Calculations on KCuZrF$_{7}$ in Cmcm with r²SCAN (remark: without LO-TO splitting) yield a highest phonon wavenumber at q = 0 (without LO–TO splitting) of 623 cm⁻¹.

With r²SCAN+rVV10, we obtain for AgCd$_{2}$AlTe$_{4}$ in I$\bar{4}$2m (remark: without LO-TO splitting) a highest phonon wavenumber at q = 0 (without LO–TO splitting) of 304 cm⁻¹.

Calculations on K$_{6}$O$_{2}$S in P$\bar{3}$1m (at 6 GPa) with LDA (remark: without LO-TO splitting) yield a highest phonon wavenumber at q = 0 (without LO–TO splitting) of 366 cm⁻¹.

Calculations on KCuS in Pnma with r²SCAN+rVV10 (remark: without LO-TO splitting) yield a highest phonon wavenumber at q = 0 (without LO–TO splitting) of 425 cm⁻¹.